Simulation summary

When C12H11ClN4O (space group P-1, #2) is calculated with r2SCAN+rVV10, the calculated E_g (direct) is 3.12 eV.